DFT results

PbHfF7 (Pm, monoclinic) / HSE06 / theoretical band gap 2.1 eV